Calculated properties

## wurtzite zinc oxide (#186), sulfur on the oxygen site paired with chlorine on the oxygen site (S_O–Cl_O)
DFT-HSE06 results
pair binding energy (Fermi level in the middle of the gap, positive means attraction): -0.04 eV
pair binding energy (Fermi level at the conduction band minimum, positive means attraction): -0.04 eV
pair binding energy (neutral pair from neutral constituents, positive means attraction): -0.04 eV

## Ag3TaSe2S2 (Cmm2), holes
HSE06 + SOC results
thermoelectric power at 900 K and a carrier density of 1e+18 cm⁻³: 714 μV/K
thermoelectric power at 900 K and a carrier density of 1e+19 cm⁻³: 517 μV/K
thermoelectric power at 900 K and a carrier density of 1e+20 cm⁻³: 324 μV/K
thermoelectric power at 900 K and a carrier density of 1e+21 cm⁻³: 147 μV/K

## La5RhAg4 (#123)
DFT-r2SCAN results
La 5d contribution to N(EF) in states per eV per La atom: 1.15
La 4f contribution to N(EF) in states per eV per La atom: 0.12
Rh 4d contribution to N(EF) in states per eV per Rh atom: 0.36
Ag 4d contribution to N(EF) in states per eV per Ag atom: 0.074

## Sc6NiTe2 (#189), (10-10) surface plane, Sc-terminated, with Te beneath
DFT-r2SCAN results
Δz of surface Sc (positive away from the slab center): -0.31 Å